Computed values

At the DFT (PBE) level, InAlN2 (I-42d) shows a cell volume of 208.8 Å³, a number of formula units Z of 4 and a volume per atom of 13.05 Å³.
At the r2SCAN+SOC level, SrCa3Cu2 (P4mm) shows a unit cell volume (6 atoms) of 180.4 Å³ and a volume per atom of 30.06 Å³.
At the PBEsol+D3(BJ) level, In3AlN2As2 (P3m1) shows a unit cell volume (8 atoms) of 155.9 Å³ and a volume per atom of 19.48 Å³.
At the r2SCAN meta-GGA level, V3Ni4As4 (Pm) shows a volume of the conventional unit cell of 153.9 Å³, a number of atoms in the cell of 11 and a volume per atom of 13.99 Å³.